With r2SCAN+rVV10, we obtain for ZrPbRb<sub>2</sub>Se<sub>4</sub> [P2/m] a principal EFG component V<sub>zz</sub> at the Pb site of 6.14 ×10²¹ V/m², an EFG asymmetry (Pb) of 0.34, a principal EFG component V<sub>zz</sub> at the Zr site of -7.16 ×10²¹ V/m², an EFG asymmetry (Zr) of 0.29, a magnitude of e²qQ/h at the Zr site of 30.5 MHz and a highest NQR transition frequency for Zr of 8.99 MHz.